Computed values

Q: What does DD-PBE0 give for Pb₃O₂Br₂ in No. 12?
A: The calculated bandgap is 2.25 eV.

Q: What does r2SCAN with HSE06 band edges give for substitutional Zr on the Y site in yttrium metaborate in No. 72 (at the chemical potential limit most favorable to the defect)?
A: The formation energy E_f of the defect with charge +1 for a Fermi level at the top of the valence band is -2.73 eV, the formation energy E_f of the defect with charge 0 for a Fermi level at the top of the valence band is 1.71 eV and the formation energy E_f of the defect with charge -1 for a Fermi level at the top of the valence band is 8.85 eV.

Task: estimate the r²SCAN result for Na₄LiReO₆ in No. 12.
Answer: 5d orbital population per Re atom (occupied states) 3.8, centroid of the occupied Re 5d PDOS (E_VBM = 0) -4.60 eV, 2p orbital population per O atom (occupied states) 5.0 and centroid of the occupied O 2p PDOS (E_VBM = 0) -1.80 eV

Q: What does r2SCAN+rVV10 give for Ba₂Ge₂Se₅ in No. 62?
A: The mean net atomic charge of Ba from Bader analysis is 1.48 e, the mean net atomic charge of Ge from Bader analysis is 0.83 e and the mean net atomic charge of Se from Bader analysis is -0.92 e.

Task: estimate the r²SCAN result for AgScSeS in No. 160.
Answer: square root of the per-axis mean-square displacement (MSD) of Ag at 0 K 0.060 Å, square root of the per-axis mean-square displacement (MSD) of Sc at 0 K 0.049 Å, square root of the per-axis mean-square displacement (MSD) of Se at 0 K 0.043 Å and square root of the per-axis mean-square displacement (MSD) of S at 0 K 0.052 Å

Q: What does PBEsol+DMFT at 600 K give for tetragonal tungsten bronze Ba₃Nb₅O₁₅?
A: The share of the density of states projected onto magnetic ions at the poorer gap edge in dynamical mean-field theory (0 if there is no gap or a wide band sets it) is 0.00 %.

Q: What does r²SCAN give for Y4AsS3 in Pm-3m (remark: metallic, and in good metals electrons carry most of the heat)?
A: The B/G is 1.69, the v_l is 5.83 km s⁻¹, the shear-wave speed c_s is 3.35 km s⁻¹, the mean sound velocity v_m is 3.72 km s⁻¹, the Θ_D is 395 K and the minimum lattice thermal conductivity κ_min is 0.89 W/(m·K).

Q: What does r2SCAN with HSE06 band edges give for the Sc self-interstitial in ScVO₂(SeO₃)₂ in No. 14 (remark: further charges may be stable)?
A: The (3+/+) defect level above the top of the valence band is 2.02 eV, the (3+/+) defect level below the bottom of the conduction band is 1.94 eV, the (+/0) defect level above the top of the valence band is 2.36 eV and the (+/0) defect level below the bottom of the conduction band is 1.59 eV.